Computed values

With r2SCANh, we obtain for Sr2AsCl in R-3m, #166 (+3% biaxial strain in the (0001) plane) a calculated band gap of 2.2 eV. Calculations on VMn2 in I4/mmm with PET-OMat-S (machine-learned potential) yield an elastic constant C44 of 94.91 GPa, a Poisson's ratio (Hill average) of 0.279, a longitudinal speed of sound in a polycrystal of 6.486 km/s, a transverse speed of sound in a polycrystal of 3.593 km/s and an elastic Debye temperature of 527.1 K. Calculations on AlInO3 in C2/m, #12 with r2SCAN+rVV10 yield a magnetic moment of 0.0 μB/atom. With r2SCAN, we obtain for Al10NiLa2 in I4/mmm, #139 a shear modulus of 51.2 GPa, a Young's modulus of 127 GPa, a Poisson ratio of 0.24, a density of 3.95 g/cm³, a hydrostatic bulk modulus of 80.9 GPa and a universal anisotropy index of 0.03. Calculations on Mo2Si3As3SeS3 in P-6 with r2SCAN+D4 yield a volume of 22 Å³/atom. Calculations on BiIn2Se in R-3m, #166 (on the lattice of In2BiTe) with PBEsol yield a bulk modulus of 35 GPa. Calculations on ordered Ge0.25Si0.75 in P-4m2, #115 with r2SCAN yield a distance to the next valence band of 0.00 eV. With r2SCAN with HSE06 band edges, we obtain for Al incorporated on the Si sublattice in Sc2BaSi3O10 in P21/m, #11 (site 2e at 0.43 0.25 0.01) (remark: further charges may be stable) a zero phonon line (electron capture at charge 0) of 5.54 eV, a relaxation energy (electron capture at charge 0) of 1.30 eV, a mean phonon energy (electron capture at charge 0) of 68 meV, a lower bound on the Huang Rhys factor (electron capture at charge 0) of 19.0, a classical barrier to nonradiative capture (electron capture at charge 0) of 3.46 eV and an emission peak if radiative (electron capture at charge 0) of 4.24 eV. With PBEsol + spin-orbit coupling, we obtain for C11b Ni2Ta a phonon energy below which half of the resistivity at 77 K lies of 14 meV. With r2SCAN, we obtain for Ni3YP2 in C2/m, #12 an elastic constant (C11) of 302 GPa, an elastic constant (C12) of 107 GPa, an elastic constant (C13) of 117 GPa, an elastic constant (C22) of 286 GPa, an elastic constant (C23) of 126 GPa and an elastic constant (C33) of 250 GPa. With r2SCAN+rVV10, we obtain for Ga2BaAs2 in P2/m, #10 a formation energy of -0.8 eV/atom. With r2SCAN, we obtain for Zn2Cu3Ni3B in P-62m, #189 a mean interband ε2 from 800 to 2500 nm of 20. Calculations on Al3Cu2Y in P6/mmm, #191 with r2SCAN-L yield a volume of 16 Å³/atom. Calculations on GaMg2LaSi in I4mm, #107 with r2SCAN yield a quadrupole coupling size (Mg) of 3.32 MHz, a highest NQR line (Mg) of 0.981 MHz, a field gradient Vzz (Ga) of 2.08 ×10²¹ V/m², a field gradient's asymmetry (Ga) of 0.00, a quadrupole coupling size (Ga) of 8.59 MHz and a highest NQR line (Ga) of 4.29 MHz. Calculations on GaIn2Cl3 in P-1, #2 with r2SCAN+rVV10 yield an energy above hull of 76 meV/atom, a cohesive energy of 2.97 eV/atom and a density of 4.18 g/cm³. Calculations on Pd6CrSc in P4/mmm, #123 with r2SCAN yield a log moment slope with log volume of 0.55 and a hydrostatic bulk modulus of 161 GPa.